According to DFT-r2SCAN, monoclinic La8Ru2Zn (C2/m, no. 12) has a net magnetic moment of 0.1 μB/atom.
At the MACE-MPA-0 (machine-learned potential) level, tetragonal Na3RhO4 (I4/mmm, no. 139) shows an elastic constant C44 of 4.61 GPa and a Poisson's ratio (Hill average) of 0.338.
According to DFT-HSE06, In15IrO24 (C2) has a volume of 13 Å³/atom.
At the DFT-r2SCAN level, rhombohedral SrGa2O(BO3)2 (R32, no. 155) shows an energy above hull of 46 meV/atom, a cohesive energy of 5.84 eV/atom and a density of 3.41 g/cm³.
At the r2SCAN+rVV10 level, KNaInAlF6 (F-43m) shows a theoretical band gap of 4.5 eV.
According to r2SCAN+rVV10, monoclinic Mg2Sn2As3P (C2, no. 5) (evaluated at temperature T = 600 K) has a lattice thermal conductivity (a) of 5.7 W/(m K), a lattice thermal conductivity (b) of 5.2 W/(m K) and a lattice thermal conductivity (c) of 5.1 W/(m K).
At the r2SCAN with HSE06 band edges level, the point defect Ti_Tm in cubic thulium dititanate (Fd-3m, no. 227) (remark: further charges may be stable) shows an emission width at 300 K (hole capture at charge 0) of 0.65 eV.
As measured, ICl3 (P-1) has a density of 3117 kg/m³ (288 K). According to r2SCAN+rVV10, triclinic iodine(III) chloride (P-1, no. 2) has a shear modulus of 7.4 GPa, a Young's modulus of 18.6 GPa, a Poisson ratio of 0.25, a density of 3.28 g/cm³, a hydrostatic bulk modulus of 11.8 GPa and a universal anisotropy index of 1.9.
According to r2SCAN+rVV10 shifted to the HSE06 gap, tetragonal CsKTe (P4/nmm, no. 129) has an onset of direct absorption at 1 per μm of 3.03 eV, a theoretical onset above band gap of 0.18 eV, an onset of direct absorption at 10 per μm of 3.61 eV, a direct absorption at 589 nm of 0.00 per μm and an efficiency of an ideal solar cell 0.5 μm thick by direct absorption of 4.0 %.
At the r2SCAN+rVV10 level, triclinic Cd(C4H3N2Cl)2(SCN)2 (P-1, no. 2) shows an electron mass (at 14° from a) of 1.4 m_e, an electron mass (at 16° from the normal to the ac plane) of 5.2 m_e and an electron mass (at 4° from the normal to the ab plane) of 46 m_e.
According to DFT-r2SCAN, rhombohedral LaMg2Ag2Sn2 (R-3m, no. 166) has a quadrupole coupling size (Mg) of 2.12 MHz, a highest NQR line (Mg) of 0.637 MHz, a field gradient Vzz (Ag) of 0.41 ×10²¹ V/m², a field gradient's asymmetry (Ag) of 0.00, a field gradient Vzz (Sn) of 3.37 ×10²¹ V/m² and a field gradient's asymmetry (Sn) of 0.00.
According to PET-OMat-S (machine-learned potential), tetragonal Ti2Ir2Co2MgGa (P-4m2, no. 115) has a formation energy of -0.6 eV/atom.
According to DFT (LDA), La2AsTe (R-3m) has an elastic constant C13 of 55.46 GPa, an elastic constant C33 of 102.5 GPa, an elastic constant C44 of 59.92 GPa, a Poisson's ratio (Hill average) of 0.267, a longitudinal speed of sound in a polycrystal of 4.316 km/s and a transverse speed of sound in a polycrystal of 2.433 km/s.
At the r2SCAN+U level, Fe2MoO4 (C2/m) (remark: without LO-TO splitting) shows a highest zone-center phonon frequency of 673 cm-1.
According to DFT-r2SCAN, monoclinic Sr3PdGe3 (C2/m, no. 12) has a plasma frequency of 2.52 eV, a rms Fermi velocity of 4.09 ×10⁵ m/s, a resistivity times mean free path of 35.0 ×10⁻¹⁶ Ω m², a lowest plasma frequency of 1.07 eV, a highest plasma frequency of 3.44 eV and a resistivity times mean free path along best axis of 19.8 ×10⁻¹⁶ Ω m².
At the HSE06 + spin-orbit coupling level, positive charge carriers (holes) in rhombohedral MgIn2Se2S2 (R-3m, no. 166) shows a highest power factor over relaxation time (300 K) of 14 ×10¹⁰ W/(m K² s), a highest power factor over relaxation time (600 K) of 31 ×10¹⁰ W/(m K² s) and a highest power factor over relaxation time (900 K) of 45 ×10¹⁰ W/(m K² s).
According to DFT-r2SCAN, orthorhombic Mg3ZrRh2 (Amm2, no. 38) has an absorption of a small sphere in water (400 to 700 nm) of 15 μm²/μm³ and an absorption of a small sphere in water (700 to 1350 nm) of 5.3 μm²/μm³.
According to r2SCAN+rVV10, monoclinic Ca(NH3)2Br2 (C2/m, no. 12) has an energy above hull of 0.0 meV/atom, a cohesive energy of 3.57 eV/atom and a density of 2.31 g/cm³.
At the DFT-r2SCAN level, tetragonal ordered Mg2In2.5Al0.5 (P4/m, no. 83) (remark: metallic, and in good metals electrons carry most of the heat) shows a bulk over shear modulus of 3.18, a longitudinal sound speed of 3.63 km/s, a transverse sound speed of 1.71 km/s, a mean sound speed of 1.92 km/s, a Debye temperature of 203 K and a minimum lattice thermal conductivity of 0.49 W/(m K).
At the DFT-r2SCAN level, orthorhombic Bi4Cu4S9 (Pnma, no. 62) shows an electrons per atom (filled shells, Bi 6s) of 1.9, a band centre from the valence band top (filled shells, Bi 6s) of -10.75 eV, an electrons per atom (filled shells, Bi 6p) of 2.2, an electrons per atom (filled shells, Cu 3d) of 9.7, a band centre from the valence band top (filled shells, Cu 3d) of -2.01 eV and an electrons per atom (filled shells, S 3p) of 4.7.
According to DFT-r2SCAN, a random alloy of Ta1.5Fe0.5B (I4/mcm) (remark: The cell didn't keep the structure that is given, since the atoms of one kind of site moved 0.27 Å together, so its values are those of a distorted form) has a volume of 13 Å³/atom.
According to r2SCAN+rVV10 shifted to the HSE06 gap, monoclinic K2SiSeS2 (C2/m, no. 12) has a refractive index at long wavelengths of 1.96, an electronic permittivity of 3.83, a refractive index at 589 nm of 2.02, a birefringence at long wavelengths of 0.137, a birefringence at 589 nm of 0.163 and a Abbe number of 22.
At the rev-vdW-DF2 level, LaCo2Ge2 (I4/mmm) shows a lowest optical phonon at the zone centre (negative if imaginary) of 130.9 cm⁻¹.
According to DFT-r2SCAN, rhombohedral Li2ZrTeO6 (R3, no. 146) (evaluated at temperature T = 300 K) has a cubic forces at classical thermal displacements percent of harmonic of 14, a four phonon percent of heat carrying phonons scattering of 9 and a tunnelling percent of conductivity of 6.